DFT results

PET-MAD-S 1.6 (machine-learned potential) gives hexagonal Cd3B2Pb3C2 (P-6m2, hexagonal) a unit cell volume of 194.5 Å³, a number of atoms in the cell of 10 and a volume per atom of 19.45 Å³.
PET-OMAD-S (machine-learned potential) gives hexagonal GaP (P-6m2, hexagonal) a unit cell volume (2 atoms) of 34.20 Å³.
HSE gives tetragonal NbRu2Ni (P4/mmm, tetragonal) a unit cell volume of 53.91 Å³ and a number of atoms in the cell of 4.
rVV10 gives trigonal MnTe2 (P-3m1, trigonal) a unit cell volume of 80.36 Å³ and a number of atoms in the cell of 3.
r²SCAN predicts that monoclinic MgCd2UO6 (P21/c, monoclinic) has a unit cell volume (Z = 2) of 249.2 Å³ and a volume per atom of 12.46 Å³.
r²SCAN gives CsCl-type MgAu a unit cell volume of 35.00 Å³ and a number of formula units Z of 1.
HSE gives rhombohedral Ga4AlN2As3 (R3m, rhombohedral) a unit cell volume (hexagonal axes) of 538.2 Å³, a number of formula units Z of 3 and a volume per atom of 17.94 Å³.
SG4 predicts that monoclinic In5N2PSbAs (Cm, monoclinic) has a unit cell volume (Z = 2) of 448.6 Å³.
MACE-MPA-0 (machine-learned potential) predicts that Pb7Bi3O2 (I4/mmm) has a unit cell volume of 684.6 Å³ and a number of formula units Z of 2.
r2SCAN+rVV10 predicts that rhombohedral Ca3WO6 (R3, rhombohedral) has a unit cell volume (hexagonal axes) of 395.1 Å³ and a number of atoms in the cell of 30.
PBE+D3(BJ) predicts that trigonal AuInBr4 (P3m1, trigonal) has a unit cell volume of 167.3 Å³ and a number of formula units Z of 1.
PET-OMat-S (machine-learned potential) gives trigonal WMo3N4 (P3m1, trigonal) a unit cell volume of 162.2 Å³ and a number of formula units Z of 2.
GGA-PBEsol gives NdB3O6 (C2/c) a unit cell volume (Z = 4) of 402.4 Å³.
GGA-PBEsol gives rhombohedral AgBiS2 (R-3m, rhombohedral) a unit cell volume (hexagonal axes, 12 atoms) of 254.9 Å³.
GGA-PBEsol predicts that monoclinic Ti8C2N3 (C2/m, monoclinic) has a unit cell volume (26 atoms) of 301.7 Å³ and a volume per atom of 11.61 Å³.
LDA+U predicts that TiO2-II (Pbcn, orthorhombic) has a unit cell volume of 122.1 Å³ and a number of formula units Z of 4.
r²SCAN predicts that cubic CaO2 (Fm-3m, cubic) has a unit cell volume (12 atoms) of 164.0 Å³ and a volume per atom of 13.67 Å³.
rev-vdW-DF2 predicts that monoclinic TiPtS3Se (Pm, monoclinic) has a unit cell volume (Z = 1) of 117.4 Å³.
r2SCAN+U predicts that triclinic BiMnO(PO4) (P-1, triclinic) has a unit cell volume of 210.6 Å³, a number of atoms in the cell of 16 and a volume per atom of 13.16 Å³.
PBEsol+D3(BJ) predicts that monoclinic K3La3S3Te2Se (Cm, monoclinic) has a unit cell volume of 722.2 Å³ and a number of formula units Z of 2.
GGA-PBEsol predicts that tetragonal Mg2SeTe (P4/mmm, tetragonal) has a unit cell volume of 92.55 Å³ and a number of atoms in the cell of 4.
r²SCAN gives orthorhombic YPd2 (Imma, orthorhombic) a unit cell volume (Z = 4) of 237.2 Å³ and a volume per atom of 19.77 Å³.
r²SCAN predicts that monoclinic SrCuSi2 (P21/m, monoclinic) (remark: doubtful: this method may have relaxed the cell to another structure than the given one) has a unit cell volume of 154.0 Å³ and a number of formula units Z of 2.
GGA-PBE predicts that Ca3Zn2O5 (R-3m) has a unit cell volume (hexagonal axes, Z = 3) of 370.4 Å³.